Calculations on Sc4FeBi in No. 15 with r²SCAN yield a cell volume of 546.2 Å³, a number of formula units Z of 4 and a volume per atom of 22.76 Å³.
Calculations on ZrTiTa2Si2 in No. 99 with PET-OMat-S (machine-learned potential) yield a volume of the unit cell of 105.3 Å³ and a number of formula units Z of 1.
Calculations on C18H10F6 in No. 2 with rVV10 yield a unit-cell volume of 338.5 Å³, a number of atoms in the cell of 34 and a volume per atom of 9.956 Å³.
With RPBE+D3, we obtain for zinc-blende GaN in F-43m a unit cell volume (Z = 4) of 93.31 Å³ and a volume per atom of 11.66 Å³.
With HISS, we obtain for TaPd2Au in I4/mmm a volume of the conventional unit cell (Z = 2) of 125.0 Å³.
With SevenNet-l3i5 (machine-learned potential), we obtain for W2Mo4Co3Ru in No. 38 a unit cell volume of 285.4 Å³ and a number of atoms in the cell of 20.
With r2SCAN+rVV10, we obtain for KScOF2 in No. 123 a volume of the unit cell (5 atoms) of 69.80 Å³.
With GGA-PBEsol, we obtain for Ru7Ir3 in No. 187 a volume of the unit cell (Z = 1) of 135.4 Å³.
Calculations on InSnO2 in R-3m with r2SCAN+rVV10 yield a unit-cell volume (hexagonal axes, Z = 3) of 187.4 Å³.
With r²SCAN, we obtain for CaTl2Te4 in No. 66 a volume of the conventional unit cell of 991.6 Å³ and a number of atoms in the cell of 28.
With GGA-PBEsol, we obtain for CaZrSiGeO7 in No. 1 a unit cell volume (Z = 1) of 142.4 Å³ and a volume per atom of 12.95 Å³.
With HSE, we obtain for TiIrCu in No. 63 a unit-cell volume (12 atoms) of 173.4 Å³ and a volume per atom of 14.45 Å³.
Calculations on Ta4Pd in Fmmm with GGA-PBEsol yield a unit-cell volume of 339.9 Å³, a number of atoms in the cell of 20 and a volume per atom of 16.99 Å³.
Calculations on 3R-MoSe2 in No. 160 with r2SCAN+rVV10 yield a volume of the unit cell (hexagonal axes) of 186.3 Å³ and a number of formula units Z of 3.
Calculations on GeV16Si7O56 in R-3 with r²SCAN yield a unit cell volume (hexagonal axes) of 3262 Å³ and a number of atoms in the cell of 240.
With r²SCAN, we obtain for RbCdClBr2 in No. 11 a unit-cell volume (Z = 2) of 326.0 Å³.